We ran r2SCAN+U on Cu2InIrO6 (C2/c) and found that its shortest Ir–O bond length is 1.88 angstrom, its shortest Cu–O bond length is 1.89 angstrom and its shortest In–O bond length is 2.16 angstrom.
We ran r2SCAN meta-GGA on cubic BaZn₁₃ intermetallic (Fm3̄c, #226) and found that its first-neighbor distance r(Zn–Zn) is 2.57 angstrom and its shortest Ba–Zn bond length is 3.55 angstrom.
When tetragonal YZnAl₃ intermetallic (I4mm, #107) is calculated with r2SCAN meta-GGA, the shortest Zn–Al bond length is 2.39 angstrom and the shortest Y–Al bond length is 3.16 angstrom.
When orthorhombic cobalt tantalum telluride (CoTaTe₅) (Cmcm, #63) is calculated with r2SCAN+rVV10, the shortest Co–Te bond length is 2.51 angstrom and the shortest Ta–Te bond length is 2.78 angstrom.
When orthorhombic palladium platinum silicide (Pd₂Pt₅Si₃) (Cmc2₁, #36) is calculated with r2SCAN meta-GGA, the shortest Pt–Si bond length is 2.33 angstrom and the shortest Pd–Si bond length is 2.43 angstrom.
When ZrMn5Al7 (Cm) is calculated with r2SCAN meta-GGA, the first-neighbor distance r(Mn–Mn) is 2.47 angstrom, the shortest Mn–Al bond length is 2.50 angstrom and the shortest Zr–Al bond length is 2.88 angstrom.
We ran r2SCAN meta-GGA on trigonal barium yttrium platinum oxide (Ba₃YPt₂O₉) (P3̄m1, #164) and found that its shortest Pt–O bond length is 1.96 angstrom, its shortest Y–O bond length is 2.20 angstrom and its shortest Ba–O bond length is 2.86 angstrom.
When tetragonal tin sulfide (SnS) (P4/nmm, #129) is calculated with r2SCAN+rVV10, the shortest Sn–S bond length is 2.56 angstrom.
We ran r2SCAN meta-GGA on NiUS3 (Pnma) and found that its shortest Ni–S bond length is 2.23 angstrom and its shortest U–S bond length is 2.78 angstrom.
We ran r2SCAN+rVV10 on monoclinic indium selenide (In₅Se₆) (C2/m, #12) and found that its shortest In–Se bond length is 2.78 angstrom.
We ran r2SCAN meta-GGA on monoclinic SrN₃F (P2₁/m, #11) and found that its first-neighbor distance r(N–N) is 1.16 angstrom and its shortest Sr–F bond length is 2.45 angstrom.
When monoclinic VLi₂O₂F (C2/m, #12) is calculated with r2SCAN+U, the shortest V–O bond length is 2.00 angstrom and the shortest Li–F bond length is 2.02 angstrom.